| formula | space group | expt. | theory | result |
|---|---|---|---|---|
| calcite-type ferric borate | - | density = 4.28 g/cm³ (trigonal, 298 K, X-ray density) | r2SCAN+U | ρ 4.23 g/cm³; ΔE vs. competing phases -28 meV atom⁻¹ |
| Fr2ScBr5 | P4/mmm | - | r2SCAN+rVV10 | ρ 4.60 g/cm³; ΔE vs. competing phases 36 meV atom⁻¹ |
| tetragonal LiY₂Zn₂ | P4/mbm | - | DFT-r2SCAN | ρ 4.51 g/cm³; ΔE vs. competing phases 71 meV atom⁻¹; energy of cohesion 2.79 eV atom⁻¹; N(EF) 0.83 per eV per atom |
| tetragonal ScZr₂Ga₂ | P4/mbm | - | DFT-PBEsol | ρ 6.27 g/cm³; N(EF) 1.07 per eV per atom |